Simulation summary

At the DFT-r2SCAN level, CrCoRuGa (F-43m) shows a log moment slope with log volume of 1.80 and a hydrostatic bulk modulus of 200 GPa.
At the DFT-r2SCAN level, Sc$_{6}$MnRh$_{5}$ (Immm) shows a log moment slope with log volume of 0.98.
At the r²SCAN+rVV10 level, MnZr$_{4}$Te$_{8}$ (C2/m) shows a log moment slope with log volume of 0.52 and a hydrostatic bulk modulus of 41.6 GPa.
At the r²SCAN+rVV10 level, Ti$_{5}$Te$_{8}$ (C2/m) shows a log moment slope with log volume of 2.41 and a hydrostatic bulk modulus of 51.1 GPa.
According to DFT-r2SCAN, Ti$_{5}$Ga$_{3}$Al (P6$_{3}$/mcm) has a log moment slope with log volume of 4.79 and a hydrostatic bulk modulus of 118 GPa.
According to r²SCAN+rVV10, MnPd$_{2}$Te$_{6}$ (C2/m) has a log moment slope with log volume of 0.35 and a hydrostatic bulk modulus of 33.2 GPa.
At the DFT-r2SCAN level, NiPt (C2/m) shows a log moment slope with log volume of 0.78 and a hydrostatic bulk modulus of 224 GPa.
At the DFT-r2SCAN level, V$_{4}$MoFe (P4/mmm) shows a log moment slope with log volume of 4.09 and a hydrostatic bulk modulus of 172 GPa.
At the DFT-r2SCAN level, ScNbCo2 (P4/mmm) shows a log moment slope with log volume of 1.16 and a hydrostatic bulk modulus of 139 GPa.
According to DFT-r2SCAN, Mn$_{5}$Fe$_{5}$Si$_{6}$ (Amm2) has a log moment slope with log volume of 1.12 and a hydrostatic bulk modulus of 150 GPa.
At the DFT-r2SCAN level, Cr$_{2}$Ga (I4/mmm) shows a log moment slope with log volume of 1.62 and a hydrostatic bulk modulus of 99.8 GPa.
According to DFT-r2SCAN, Ba2Sr3Ga2 (C2/m) has a log moment slope with log volume of 0.94 and a hydrostatic bulk modulus of 15.2 GPa.
At the DFT-r2SCAN level, Ca$_{2}$PtInO$_{6}$ (P2$_{1}$/c) shows a log moment slope with log volume of 2.15 and a hydrostatic bulk modulus of 160 GPa.
According to DFT-r2SCAN, Ti$_{3}$Rh$_{2}$Pd (P4/mmm) has a log moment slope with log volume of 1.48 and a hydrostatic bulk modulus of 180 GPa.
According to DFT-r2SCAN, MnCoRuGe (F$\bar{4}$3m) has a log moment slope with log volume of 0.79 and a hydrostatic bulk modulus of 196 GPa.
According to DFT-r2SCAN, VMnIrZn (F$\bar{4}$3m) has a log moment slope with log volume of 1.42.
At the DFT-r2SCAN level, Ta$_{3}$VRu$_{4}$ (Pmmm) shows a log moment slope with log volume of 1.59 and a hydrostatic bulk modulus of 249 GPa.
According to DFT-r2SCAN, WNi$_{6}$Pd (P4/mmm) has a log moment slope with log volume of 4.74 and a hydrostatic bulk modulus of 228 GPa.
According to DFT-r2SCAN, Ti$_{5}$Mn$_{4}$Al (P4/mmm) has a log moment slope with log volume of 5.14 and a hydrostatic bulk modulus of 107 GPa.
At the DFT-r2SCAN level, TiV$_{4}$W$_{3}$ (P4/mmm) shows a log moment slope with log volume of 7.05 and a hydrostatic bulk modulus of 212 GPa.
According to DFT-r2SCAN, NbVCo (Imma) has a log moment slope with log volume of 6.23 and a hydrostatic bulk modulus of 202 GPa.
According to DFT-r2SCAN, GdTl$_{3}$ (Pm$\bar{3}$m) has a log moment slope with log volume of 0.10 and a hydrostatic bulk modulus of 53.3 GPa.
According to DFT-r2SCAN, Ho$_{2}$Cr$_{2}$C$_{3}$ (C2/m) (remark: 4f moments left out) has a log moment slope with log volume of 4.71 and a hydrostatic bulk modulus of 160 GPa.
At the DFT-r2SCAN level, LaMn$_{3}$Ge$_{2}$ (P6$_{3}$/mmc) shows a log moment slope with log volume of 0.64 and a hydrostatic bulk modulus of 73.9 GPa.
According to DFT-r2SCAN, Mn4GaAlC2 (P-6m2) has a log moment slope with log volume of 0.70 and a hydrostatic bulk modulus of 165 GPa.
According to r²SCAN+U, Bi$_{2}$Cr$_{3}$O$_{8}$ (P6$_{3}$mc) has a log moment slope with log volume of 0.06.
According to r²SCAN+U, Sr$_{3}$Mn$_{2}$FeO$_{9}$ (P$\bar{3}$m1) has a log moment slope with log volume of 0.18 and a hydrostatic bulk modulus of 173 GPa.
At the DFT-r2SCAN level, Ba3Sr3Ag2Zn (Amm2) shows a log moment slope with log volume of 1.16 and a hydrostatic bulk modulus of 15.8 GPa.
At the DFT-r2SCAN level, RhPd6Pt (P4/mmm) shows a log moment slope with log volume of 2.26 and a hydrostatic bulk modulus of 196 GPa.
At the r²SCAN+rVV10 level, CrTeSe4 (P2/m) shows a log moment slope with log volume of 0.44 and a hydrostatic bulk modulus of 25.6 GPa.
At the DFT-r2SCAN level, Rh$_{2}$TiS$_{4}$ (C2/m) shows a log moment slope with log volume of 1.91 and a hydrostatic bulk modulus of 102 GPa.
At the DFT-r2SCAN level, Zr$_{6}$TiPd (I4/mmm) shows a log moment slope with log volume of 1.23 and a hydrostatic bulk modulus of 99.6 GPa.